DFT results

[PBE] Ni3Au2Ag3Sn4 [P2/m]: unit-cell volume = 220.3 Å³, number of formula units Z = 1, volume per atom = 18.36 Å³
[r²SCAN] Tm2Pd2Pb [P4/mbm]: unit-cell volume (10 atoms) = 215.1 Å³
[MACE-MPA-0 (machine-learned potential)] GeO2 (germanium dioxide) [C222_1]: unit-cell volume (24 atoms) = 414.9 Å³
[PBE0] MgBe2(PO4)2 [C2/c]: unit-cell volume (52 atoms) = 574.6 Å³, volume per atom = 11.05 Å³